First-principles data

compound, symmetry, method, result
RuNpCsS3, "P21/m, No. 11", r2SCAN+rVV10, "sizes of spin moments (with spin-orbit coupling, Np) 3.13 μB; sizes of spin moments (with spin-orbit coupling, Ru) 0.16 μB"
WCdF6, "C2/m, No. 12", r2SCAN+U+rVV10, "sizes of spin moments (with spin-orbit coupling, W) 0.89 μB; net spin moment (with spin-orbit coupling) 1.96 μB per formula unit"
ZnAmSbO, "P4/nmm, No. 129", r2SCAN, "sizes of spin moments (with spin-orbit coupling, Am) 5.40 μB; net spin moment (with spin-orbit coupling) 6.08 μB per formula unit"
ScVSb, Pnma, r2SCAN, "sizes of spin moments (with spin-orbit coupling, V) 2.06 μB"
KLiU2S4, Cmcm, r2SCAN, "sizes of spin moments (with spin-orbit coupling, U) 2.41 μB; net spin moment (with spin-orbit coupling) 5.74 μB per formula unit"
RhYbF6, "Fm-3m, No. 225", r2SCAN, "sizes of spin moments (with spin-orbit coupling, Yb) 0.84 μB; net spin moment (with spin-orbit coupling) 0.91 μB per formula unit"
Rb3Sc3PaS8, R-3m, r2SCAN+rVV10, "sizes of spin moments (with spin-orbit coupling, Pa) 0.75 μB; net spin moment (with spin-orbit coupling) 0.92 μB per formula unit"
CeLa2Rb3Te6, "C2/m, No. 12", r2SCAN+rVV10, "sizes of spin moments (with spin-orbit coupling, Ce) 1.03 μB; net spin moment (with spin-orbit coupling) 0.99 μB per formula unit"
PtRaAsO6, "P312, No. 149", r2SCAN, "sizes of spin moments (with spin-orbit coupling, Pt) 0.28 μB; net spin moment (with spin-orbit coupling) 0.94 μB per formula unit"
Tl2WOF5, I4mm, r2SCAN+U+rVV10, "sizes of spin moments (with spin-orbit coupling, W) 0.36 μB; net spin moment (with spin-orbit coupling) 0.98 μB per formula unit"
Pu2NaF6, "I4/mmm, No. 139", r2SCAN, "sizes of spin moments (with spin-orbit coupling, Pu) 4.63 μB"
AlPt6Ni8, "P-1, No. 2", r2SCAN, "sizes of spin moments (with spin-orbit coupling, Ni) 0.80 μB; sizes of spin moments (with spin-orbit coupling, Pt) 0.29 μB; net spin moment (with spin-orbit coupling) 7.50 μB per formula unit"
TiTa3Nb6, P21/m, r2SCAN, "sizes of spin moments (with spin-orbit coupling, Ti) 0.51 μB"
YbNi2F8, C2, r2SCAN+U, "sizes of spin moments (with spin-orbit coupling, Yb) 0.89 μB"
AmFr4O5, "C2, No. 5", r2SCAN, "sizes of spin moments (with spin-orbit coupling, Am) 2.87 μB"
IrCuCa2O6, "P21/c, No. 14", r2SCAN, "sizes of spin moments (with spin-orbit coupling, Cu) 0.72 μB; sizes of spin moments (with spin-orbit coupling, Ir) 0.95 μB"
Tl2BaMoBr8, P2/m, r2SCAN+U+rVV10, "sizes of spin moments (with spin-orbit coupling, Mo) 2.15 μB; net spin moment (with spin-orbit coupling) 2.01 μB per formula unit"
LiAm3TaO6, R-3c, r2SCAN, "sizes of spin moments (with spin-orbit coupling, Am) 5.75 μB"
PuNaBr4, "C2/m, No. 12", r2SCAN+rVV10, "sizes of spin moments (with spin-orbit coupling, Pu) 4.61 μB"
PaNa2Po3, "C2/m, No. 12", r2SCAN+rVV10, "sizes of spin moments (with spin-orbit coupling, Pa) 1.04 μB"
Pd3PtCu, P21/m, r2SCAN, "sizes of spin moments (with spin-orbit coupling, Pd) 0.24 μB; sizes of spin moments (with spin-orbit coupling, Pt) 0.32 μB; net spin moment (with spin-orbit coupling) 1.04 μB per formula unit"
TlCrHfSe4, P2/m, r2SCAN+rVV10, "sizes of spin moments (with spin-orbit coupling, Cr) 2.92 μB"
ZrNp3K4S8, "R-3m, No. 166", r2SCAN+rVV10, "sizes of spin moments (with spin-orbit coupling, Np) 3.50 μB; sizes of spin moments (with spin-orbit coupling, Zr) 0.38 μB"
Ir5FeV4, "P4/mmm, No. 123", r2SCAN, "sizes of spin moments (with spin-orbit coupling, V) 0.81 μB; sizes of spin moments (with spin-orbit coupling, Fe) 3.24 μB"